DFT results

Calculations on In4N3As in P3m1, No. 156 (-2.4% uniaxial strain parallel to [0001]) with PET-OMat-S (machine-learned potential) (remark: without LO-TO splitting) yield a top zone-centre optical mode of 515 cm^-1.
Calculations on Sr6Sb2N in P2_1/c, No. 14 with r2SCAN+rVV10 yield a formation energy from the elements of -0.91 eV/atom.
Calculations on mobile electrons in LuOBr in P4/nmm, No. 129 with r2SCAN with spin–orbit coupling yield a thermoelectric power (TEP) at 300 K with doping of 1e+18 per cubic centimetre of -430 uV/K, a thermoelectric power (TEP) at 300 K with doping of 1e+19 per cubic centimetre of -237 uV/K, a thermoelectric power (TEP) at 300 K with doping of 1e+20 per cubic centimetre of -79 uV/K and a thermoelectric power (TEP) at 300 K with doping of 1e+21 per cubic centimetre of -45 uV/K.
Calculations on the (110) surface of Cu2FeSnS4 in P-42m (ending in FeSnS2 over S and, on the other side, ending in S over 2 Cu) with r2SCAN meta-GGA yield a mean specific surface energy of 0.50 J/m2 and a mean direction-averaged surface stress (tensile positive) of 0.4 N/m.
Calculations on ZrSnSe3Te in P3m1, No. 156 with r2SCAN+rVV10 yield a V/N of 27.3 Å^3/atom.
With r2SCAN meta-GGA, we obtain for AgIrY2C in P4/mmm, No. 123 a mean Bader charge on yttrium atoms of 1.76 e, a mean Bader charge on iridium atoms of -0.88 e, a mean Bader charge on silver atoms of -1.20 e and a mean Bader charge on carbon atoms of -1.45 e.
Calculations on CrSc6O12 in R-3, No. 148 with r2SCAN meta-GGA yield an E_above_hull of 89 meV/atom, a cohesive energy of 6.58 eV/atom and a crystallographic density Dx of 4.10 g/cm³.
Calculations on GaIn2Ni9N3 in P-3m1, No. 164 with r2SCAN-L yield a density of states within about 0.4 eV of the Fermi energy of 0.453 states/eV per atom.
Calculations on InCu4La in F-43m, No. 216 with r2SCAN meta-GGA yield a lowest optical-branch frequency at the BZ center (negative for an imaginary mode) of 101.1 cm^-1.
Calculations on NiNbHfGe2 in C2/m, No. 12 with r2SCAN meta-GGA yield a DOS at the Fermi level of 0.46 per eV per atom.
With r2SCAN+U, we obtain for grattarolaite (Fe3O7P) (temp. 600 K) a heat-carrier mean free path (median) of 6.1 nm, a median speed of heat-carrying phonons of 3.2 km/s and a κ-weighted median phonon relaxation time of 1.9 ps.
Calculations on La3Se5 in P63/mcm with r2SCAN+rVV10 yield a daylight transmittance of a 10 nm film of 74 %, a hyperbolic bandwidth of 1.27 eV and a mean imaginary part of the interband dielectric function from 800 to 2500 nm of 0.08.
With r2SCAN meta-GGA, we obtain for Y3PtSi3 in C2/m a C_abs/V of a small sphere in water (400–700 nm) of 14 μm²/μm³ and a C_abs/V of a small sphere in water (700–1350 nm) of 7.4 μm²/μm³.
Calculations on Zn2IrTa in F-43m, No. 216 with r2SCAN+SOC (remark: doubtful: the gap is so narrow that the bands may be inverted) yield a direction-averaged hole mass mh (harmonic mean) of 0.645 mₑ.
Calculations on the Ti(10-10)/antimonene monolayer junction with r2SCAN+rVV10 (remark: the sheet didn't stay whole) yield an unrelaxed work of separation W_sep of 4.25 J/m2, an interlayer spacing at the contact of 1.75 Å, a work function Φ of the contact of 3.75 eV and a shift of the vacuum level caused by the 2D overlayer of 0.584 eV.
Calculations on CrCoCs2S4 in Fddd, No. 70 with r2SCAN+rVV10 yield a local magnetic moment on Co of 2.15 μB, a local magnetic moment on Cr of -1.67 μB and a local magnetic moment on S of 0.11 μB.
Calculations on Hg2NaCl5 in P1, No. 1 with r2SCAN+rVV10 yield an E_above_hull of 60 meV/atom, a cohesive energy of 2.26 eV/atom, a crystallographic density Dx of 4.51 g/cm³ and a ΔEf with SOC of -1.106 eV/atom.
With r2SCAN meta-GGA, we obtain for Al2Ni5Ge in I4/mmm, No. 139 (remark: metallic, and in good metals electrons carry most of the heat) a K/G of 2.65, a vl of 6.12 km/s, a transverse acoustic velocity of 3.06 km/s, an average speed of sound of 3.44 km/s, a Debye temperature of 454 K and an amorphous limit of the lattice thermal conductivity of 1.3 W m-1 K-1.
Calculations on PtPd3Ca2Sb4 in P-4m2, No. 115 with r2SCAN meta-GGA yield a wavelength at the reflectance minimum of 500 nm and a reflectivity at the dip wavelength of 32 %.
With r2SCAN meta-GGA, we obtain for ZnAg2Y3 in P4/mmm, No. 123 a R at λ = 450 nm of 37 %, a R at λ = 550 nm of 48 %, a R at λ = 633 nm of 54 % and a R at λ = 650 nm of 54 %.
Calculations on Cr2MgO4 in Cmcm, No. 63 (temp. 600 K) with r2SCAN+U yield a third-order force as a percentage of the second-order force for classical thermal displacements of 19, a percent of heat-carrying phonon scattering due to four-phonon processes of 20 and a coherence contribution to lattice thermal conductivity in percent of 14.
With r2SCAN meta-GGA, we obtain for Co4Mn3Ge in I4/mmm, No. 139 a total magnetic moment per atom of 1.63 μB per atom.
With r2SCAN meta-GGA, we obtain for LaCu3Zn in I4mm a nearest-neighbour bond length d(Cu–Zn) of 2.42 Å, a shortest Cu–Cu bond length of 2.43 Å and a nearest-neighbour bond length d(La–Cu) of 3.15 Å.
With r2SCAN meta-GGA, we obtain for Cu7BaK3S6 in C2/m, No. 12 (temp. 300 K) a κph of 1.1 W m-1 K-1, a κ_lat without phonon-isotope scattering of 1.1 W m-1 K-1, a κ_lat (grain size 100 nm) of 0.82 W m-1 K-1, a lattice thermal diffusivity of 0.58 mm²/s, an isochoric volumetric heat capacity of 1.82 MJ/(m³ K) and an anharmonic linewidth/frequency (heat-capacity-weighted, %) of 4.7.
Calculations on InCs3P2 in P-1, No. 2 with HSE06 hybrid DFT yield a calculated energy band gap of 1.39 eV.
Calculations on GaAu2 in I4/mmm, No. 139 with DFT (PBEsol) yield a Debye temperature from elastic constants of 98.18 K.
Calculations on TiMoSi2C4 in P3m1 (at 8 GPa) with HSE06 hybrid DFT yield a lowest optical-branch frequency at the BZ center (negative for an imaginary mode) of 105.7 cm^-1.
With r2SCAN+rVV10, we obtain for amorphous In53Ga28Sn12Hf7 oxide (remark: a learned potential made the glass) a mass density ρm of 6.66 g/cm³.
Calculations on Tb4CS2 in Cmmm, No. 65 with r2SCAN meta-GGA yield a crystallographic density Dx of 7.37 g/cm³, a formation energy ΔEcp relative to the most competing phases of 28 meV/atom and a DOS at EF of 0.48 per eV per atom.
Calculations on Nb3WMo2 in Imma with r2SCAN meta-GGA yield an electronic density of states N(EF) with SO coupling of 0.55 per eV per atom.
With r2SCAN meta-GGA, we obtain for ZnPtYCa in Amm2, No. 38 an electronic density of states N(EF) with SO coupling of 0.59 per eV per atom and a cohesion energy calculated with SO coupling of 3.96 eV/atom.
Calculations on AlHf4N2S in P-6m2 with r2SCAN meta-GGA yield a real part of the dielectric constant at a wavelength of 633 nm of 0.10 and an ε″(633 nm) of 19.